* La3InGa3 in C2/m: r2SCAN In 5p orbital occupancy per atom 1.9, mean energy of the filled indium 5p states measured from the Fermi level -2.73 eV, Ga 4s orbital occupancy per atom 1.1, mean energy of the filled gallium 4s states measured from the Fermi level -5.99 eV, Ga 4p orbital occupancy per atom 2.2, mean energy of the filled gallium 4p states measured from the Fermi level -1.81 eV
* cesium platinum selenide (Cs2Pt3Se4) in Fmmm, no. 69: r2SCAN+rVV10 phonon free energy F_ph(50 K) 21 meV/atom, phonon free energy F_ph(100 K) 14 meV/atom, phonon free energy F_ph(200 K) -14 meV/atom, phonon free energy F_ph(298 K) -54 meV/atom, phonon free energy F_ph(600 K) -219 meV/atom, phonon free energy F_ph(1000 K) -499 meV/atom
* Ca2C2At in C2/c, no. 15: r2SCAN total DOS at the Fermi energy calculated with SOC 0.55 per eV per atom
* lanthanum yttrium phosphide (La3YP4) in Cmmm, no. 65: r2SCAN+rVV10 La 5d orbital occupancy per atom 1.9, La 4f orbital occupancy per atom 0.2, mean energy of the filled lanthanum 4f states measured from the Fermi level -1.22 eV, Y 4d orbital occupancy per atom 1.8, P 3p orbital occupancy per atom 4.0, mean energy of the filled phosphorus 3p states measured from the Fermi level -1.63 eV